FeBiSiO$_5$ (C2/c) was studied in r²SCAN, where its calculated minimum direct energy gap equals 1.45 eV.
Within r²SCAN+U, FeTlF$_3$ (Cmmm) is found to have a calculated minimum direct energy gap of 2.54 eV.
Within GGA-PBE, NaOH (C2/c) is found to have a calculated minimum direct energy gap of 2.81 eV.
Within r²SCAN+rVV10, CsInBr2 (Cmcm) is found to have a calculated minimum direct energy gap of 3.14 eV.
Within HSE, ordered Cs$_{0.5}$Na$_{0.5}$TlBeF$_4$ (P3m1) is found to have a calculated minimum direct energy gap of 5.81 eV, a mass density of 4.74 g/cm³ and a formation energy ΔE$_{cp}$ relative to the most competing phases of 62 meV per atom.
Within HSE, CaB2O4 (C2/c) is found to have a calculated minimum direct energy gap of 7.43 eV.
Li3NbO4 (Pmn21) was studied in r²SCAN, where its calculated minimum direct energy gap equals 5.95 eV.
As measured, CdLi2GeS4 (Pmn21) has a band gap of 3.15 eV. Within HSE, CdLi$_2$GeS$_4$ (I-4) is found to have a calculated minimum direct energy gap of 3.70 eV.
Within r²SCANh, NaNbO2 (P63/mmc) is found to have a calculated minimum direct energy gap of 2.41 eV, a mass density of 5.68 g/cm³ and a formation energy ΔE$_{cp}$ relative to the most competing phases of -97 meV per atom.
Within HSE, BaB$_2$O$_3$F$_2$ (P31m) is found to have a calculated minimum direct energy gap of 9.01 eV.
α-germanium(II) telluride (R3m) was studied in r²SCAN+rVV10, where its calculated minimum direct energy gap equals 0.72 eV.
Within r²SCANh, SnSiO$_7$Se (P1) is found to have a calculated minimum direct energy gap of 4.04 eV and a mass density of 4.33 g/cm³.